First-principles data

Task: estimate the r2SCAN with HSE06 band edges result for a vanadium vacancy defect in V$_2$Bi$_4$O$_{11}$ in #2.
Answer: unpaired electrons (charge +1) 0.00, unpaired electrons (charge 0) 1, unpaired electrons (charge -1) 2, unpaired electrons (charge -2) 1, unpaired electrons (charge -3) 0.00 and unpaired electrons (charge -5) 0.00